Simulation summary

the study of a defect in DD-RSH-CAM (with r²SCAN's lattice and size correction) run on Be4 Hg1 Te5 [I-4, tetragonal], interstitial H atom (H(i)) finished: defect's donor level by DD-RSH-CAM, below the conduction-band bottom = 1.75 eV, defect's acceptor level by DD-RSH-CAM, above the valence-band top = 1.01 eV, defect's deepest level by DD-RSH-CAM, from the nearer band edge = 1.01 eV, formation energy of interstitial H⁺ at the valence-band top, from H2 gas, by DD-RSH-CAM = 1.12 eV
the study of a defect in DD-RSH-CAM (with r²SCAN's lattice and size correction) run on S2 Se1 Zn3 [Cc, monoclinic], interstitial Cd atom (Cd(i)) finished: defect's donor level by DD-RSH-CAM, below the conduction-band bottom = 0.73 eV, defect's deepest level by DD-RSH-CAM, from the nearer band edge = 0.83 eV
a hydrogen-like model (on r²SCAN+rVV10's band mass) run on ordered ZnTe0.75Se0.25 [P-43m, cubic], interstitial Al atom (Al(i)) (remark: a hydrogen-like estimate) finished: defect's donor level by DD-RSH-CAM, below the conduction-band bottom = 0.02 eV